Calculated properties

Formula, Symmetry, Method, Result
Sc3Ru3GaGe2, P-62m, r2SCAN meta-GGA, principal EFG component Vzz at the Sc site -2.15 ×10²¹ V/m²; quadrupole asymmetry parameter for scandium 0.55; Sc quadrupolar coupling constant CQ (absolute value) 11.5 MHz; highest Sc NQR frequency 2.38 MHz; principal EFG component Vzz at the Ru site 6.54 ×10²¹ V/m²; quadrupole asymmetry parameter for ruthenium 0.00
Tl2CaPtO6, P21/c, r2SCAN meta-GGA, principal EFG component Vzz at the Tl site -21.4 ×10²¹ V/m²; quadrupole asymmetry parameter for thallium 0.69; principal EFG component Vzz at the Ca site 3.68 ×10²¹ V/m²; quadrupole asymmetry parameter for calcium 0.85; Ca quadrupolar coupling constant CQ (absolute value) 3.63 MHz; highest Ca NQR frequency 0.718 MHz
Y6BiTe5, C2/m, r²SCAN+rVV10, principal EFG component Vzz at the Bi site 1.61 ×10²¹ V/m²; quadrupole asymmetry parameter for bismuth 0.33; Bi quadrupolar coupling constant CQ (absolute value) 16.5 MHz; highest Bi NQR frequency 2.72 MHz
ordered MgSe0.75S0.25, R3m, r²SCAN+rVV10, principal EFG component Vzz at the S site -1.42 ×10²¹ V/m²; quadrupole asymmetry parameter for sulfur 0.00; S quadrupolar coupling constant CQ (absolute value) 2.39 MHz; highest S NQR frequency 1.19 MHz
CaFe4Sn6, Fmm2, r2SCAN meta-GGA, principal EFG component Vzz at the Ca site 1.70 ×10²¹ V/m²; quadrupole asymmetry parameter for calcium 0.18; Ca quadrupolar coupling constant CQ (absolute value) 1.67 MHz; highest Ca NQR frequency 0.357 MHz
YbThSi2O7, C2, r2SCAN meta-GGA, principal EFG component Vzz at the Th site 47.8 ×10²¹ V/m²; quadrupole asymmetry parameter for thorium 0.66; Th quadrupolar coupling constant CQ (absolute value) 3591 MHz; highest Th NQR frequency 1004 MHz; principal EFG component Vzz at the Si site 2.00 ×10²¹ V/m²; quadrupole asymmetry parameter for silicon 0.27
CsV(SO4)2, P-3, r²SCAN+U, principal EFG component Vzz at the Cs site 5.09 ×10²¹ V/m²; quadrupole asymmetry parameter for cesium 0.00; Cs quadrupolar coupling constant CQ (absolute value) 0.422 MHz; highest Cs NQR frequency 0.090 MHz; principal EFG component Vzz at the V site 7.55 ×10²¹ V/m²; quadrupole asymmetry parameter for vanadium 0.00
Ag3(PO4)2, P-1, r2SCAN meta-GGA, principal EFG component Vzz at the P site -2.53 ×10²¹ V/m²; quadrupole asymmetry parameter for phosphorus 0.89
Zr3Pt, Pm-3n, r2SCAN meta-GGA, principal EFG component Vzz at the Zr site 15.1 ×10²¹ V/m²; quadrupole asymmetry parameter for zirconium 0.00; Zr quadrupolar coupling constant CQ (absolute value) 64.2 MHz; highest Zr NQR frequency 19.3 MHz; principal EFG component Vzz at the Pt site 0.00 ×10²¹ V/m²
Gd3MgPdCd2Ga2, Amm2, r2SCAN meta-GGA, principal EFG component Vzz at the Mg site -0.35 ×10²¹ V/m²; quadrupole asymmetry parameter for magnesium 0.04; Mg quadrupolar coupling constant CQ (absolute value) 1.69 MHz; highest Mg NQR frequency 0.507 MHz; principal EFG component Vzz at the Pd site 4.76 ×10²¹ V/m²; quadrupole asymmetry parameter for palladium 0.84
ordered K1.5Li0.5USe3, C2/m, r²SCAN+rVV10, principal EFG component Vzz at the Li site 0.02 ×10²¹ V/m²
SrSc2Zn9, R-3m, r2SCAN meta-GGA, principal EFG component Vzz at the Sr site 2.14 ×10²¹ V/m²; quadrupole asymmetry parameter for strontium 0.00; Sr quadrupolar coupling constant CQ (absolute value) 15.8 MHz; highest Sr NQR frequency 2.63 MHz; principal EFG component Vzz at the Sc site 1.04 ×10²¹ V/m²; quadrupole asymmetry parameter for scandium 0.00
YThOsGa, Amm2, r2SCAN meta-GGA, principal EFG component Vzz at the Y site 4.53 ×10²¹ V/m²; quadrupole asymmetry parameter for yttrium 0.85
magnesium silicofluoride, R-3, r2SCAN meta-GGA, principal EFG component Vzz at the F site 13.9 ×10²¹ V/m²; quadrupole asymmetry parameter for fluorine 0.09
Cs3SrV2F9, P-3m1, r²SCAN+U, principal EFG component Vzz at the Sr site -1.49 ×10²¹ V/m²; quadrupole asymmetry parameter for strontium 0.00; Sr quadrupolar coupling constant CQ (absolute value) 11.0 MHz; highest Sr NQR frequency 1.83 MHz; principal EFG component Vzz at the V site 0.032 ×10²¹ V/m²; quadrupole asymmetry parameter for vanadium 0.00
ordered YAuGe0.5Si0.5, P-6m2, r2SCAN meta-GGA, principal EFG component Vzz at the Y site 0.00 ×10²¹ V/m²; quadrupole asymmetry parameter for germanium 0.00; principal EFG component Vzz at the Si site -1.12 ×10²¹ V/m²